crystal  space group  method  result
Pu2C3-type La2C3  -  r2SCAN  volume of the conventional unit cell (40 atoms) 689.6 Å³
Ni2CoV3Si3  Amm2, #38  PBEsol  volume of the conventional unit cell (18 atoms) 213.1 Å³
SrPbGeS4  P21/m  r²SCAN+rVV10  volume of the conventional unit cell 345.1 Å³; number of formula units Z 2
K2CsAs  Fm-3m, #225  SCAN+rVV10  volume of the conventional unit cell (16 atoms) 552.7 Å³
Li  Fm-3m, #225  MEAM (force field)  volume of the conventional unit cell 85.02 Å³; number of atoms in the cell 4; volume per atom 21.25 Å³
Sn6NbOF15  Cc  r2SCAN  volume of the conventional unit cell (Z = 4) 1627 Å³
Al4ZnCu3Sr2  P-4m2, #115  r2SCAN  volume of the conventional unit cell (Z = 1) 194.9 Å³; volume per atom 19.49 Å³
Sc2AsO  R-3m, #166  r2SCAN  volume of the conventional unit cell (hexagonal axes) 185.0 Å³; number of formula units Z 3; volume per atom 15.42 Å³
In3AsSb2  I-4m2, #119  r2SCAN  volume of the conventional unit cell 395.0 Å³; number of atoms in the cell 12; volume per atom 32.92 Å³
Y2GeC  R-3m, #166  PET-OMat-S (machine-learned potential)  volume of the conventional unit cell (hexagonal axes) 249.9 Å³; number of atoms in the cell 12
SrGePN3  Pnma, #62  r2SCAN  volume of the conventional unit cell 362.6 Å³; number of atoms in the cell 24
Al4RhBa  Pmma, #51  r2SCAN  volume of the conventional unit cell (12 atoms) 259.0 Å³
RbBaAs  F-43m  r2SCAN  volume of the conventional unit cell 503.5 Å³; number of formula units Z 4
Zr3TiV6Ir2  R3m  PET-MAD-S 1.6 (machine-learned potential)  volume of the conventional unit cell (hexagonal axes) 586.9 Å³; number of formula units Z 3
Cu3Au-type InPt3  -  PBE  volume of the conventional unit cell 66.37 Å³; number of formula units Z 1
ordered In0.25Ga0.75P0.25As0.75  R3m, #160  PBEsol  volume of the conventional unit cell (hexagonal axes, 24 atoms) 560.1 Å³
rutile (TiO2)  -  revPBE  volume of the conventional unit cell 65.04 Å³; number of formula units Z 2
AuIn2  Fm-3m  PBE  volume of the conventional unit cell 296.6 Å³; number of formula units Z 4; volume per atom 24.72 Å³
Bi6Sb3AsSe4  P1  PBEsol  volume of the conventional unit cell 424.4 Å³; number of formula units Z 1; volume per atom 30.32 Å³
ZrN  P-6m2, #187  PBEsol  volume of the conventional unit cell (Z = 1) 24.17 Å³
ZnCoRuHf  F-43m, #216  HSE06  volume of the conventional unit cell (Z = 4) 229.4 Å³
Al5Ir4W  P4/mmm, #123  MACE-MPA-0 (machine-learned potential)  volume of the conventional unit cell (10 atoms) 138.0 Å³
Zn3ScY2  P4/mmm, #123  PBEsol  volume of the conventional unit cell (6 atoms) 123.1 Å³
InCdMgCuSe4  I-4, #82  r²SCAN+rVV10  volume of the conventional unit cell (16 atoms) 410.7 Å³
Ti  P6/mmm, #191  r2SCAN  volume of the conventional unit cell 51.10 Å³; number of atoms in the cell 3; volume per atom 17.03 Å³
Ga3Co10La  Fmm2, #42  PBE  volume of the conventional unit cell (Z = 8) 1488 Å³
Sn3S4Te2  P-3m1, #164  LDA  volume of the conventional unit cell 218.5 Å³; number of atoms in the cell 9
Ni2WTa3  Fmm2, #42  PBEsol  volume of the conventional unit cell (24 atoms) 356.5 Å³
Cu2SiTe3  Imm2, #44  r²SCAN+rVV10  volume of the conventional unit cell (12 atoms) 307.7 Å³; volume per atom 25.64 Å³
Fe2CoNi3  C2  MEAM (force field)  volume of the conventional unit cell 136.3 Å³; number of atoms in the cell 12
NaCs3Se4  Immm, #71  HSE06  volume of the conventional unit cell 645.5 Å³; number of formula units Z 2
Ge2SSe3  Pmn2_1, #31  rev-vdW-DF2  volume of the conventional unit cell 269.5 Å³; number of formula units Z 2; volume per atom 22.46 Å³